DFT results

Q: What does PBEsol give for SrLaPt₂Zn₂ (space group P3̄m1)?
A: The conventional cell volume is 133.7 Å³ and the number of formula units Z is 1.

Task: estimate the r²SCAN+D3(BJ)-ATM result for Ta6W4CuRh (space group I4/mmm).
Answer: conventional cell volume 392.0 Å³, number of formula units Z 2 and volume per atom 16.33 Å³

Task: estimate the r2SCAN result for Si₁₅C₁₂N₄ (space group I4̄3m).
Answer: conventional cell volume 643.6 Å³, number of formula units Z 2 and volume per atom 10.38 Å³

Task: estimate the PBEsol result for LiCa (space group P4/mmm).
Answer: conventional cell volume 61.02 Å³, number of formula units Z 1 and volume per atom 30.51 Å³

Task: estimate the PET-MAD-S 1.6 (machine-learned potential) result for Ti₃HfCAs₃ (space group R3m).
Answer: conventional cell volume (hexagonal axes, 24 atoms) 379.5 Å³ and volume per atom 15.81 Å³

Task: estimate the PBEsol+U result for MgCoF₄ (space group Cmmm).
Answer: conventional cell volume (Z = 2) 134.3 Å³

Task: estimate the r2SCAN result for FeAsTe (space group P2₁/c).
Answer: conventional cell volume (Z = 4) 214.7 Å³

Task: estimate the PBEsol result for Al2In3NAs4 (space group Cm).
Answer: conventional cell volume 456.3 Å³ and number of atoms in the cell 20

Q: What does r2SCAN give for Al4P3Sb (space group Amm2)?
A: The conventional cell volume is 361.2 Å³ and the number of atoms in the cell is 16.

Q: What does PBEsol give for Ti9C2N4 (space group P-3c1)?
A: The conventional cell volume (Z = 2) is 334.5 Å³.

Q: What does PBEsol give for BPO₄ (space group P1)?
A: The conventional cell volume is 180.8 Å³, the number of formula units Z is 3 and the volume per atom is 10.04 Å³.

Task: estimate the PBEsol result for half-Heusler TiIrAs (space group F4̄3m).
Answer: conventional cell volume (12 atoms) 203.1 Å³

Q: What does GFN1-xTB (tight binding) give for Ag5FCl4 (space group I4/mmm)?
A: The conventional cell volume is 438.9 Å³ and the number of atoms in the cell is 20.

Q: What does r2SCAN give for NbRuPt₂ (space group P4/mmm)?
A: The conventional cell volume is 60.56 Å³ and the number of formula units Z is 1.

Q: What does PET-MAD-S 1.6 (machine-learned potential) give for MgBe₂N₂ (space group P3̄m1)?
A: The conventional cell volume (Z = 1) is 37.81 Å³.

Task: estimate the r2SCAN result for Cu₂NiGaS₄ (space group I4̄2m).
Answer: conventional cell volume 285.8 Å³, number of atoms in the cell 16 and volume per atom 17.86 Å³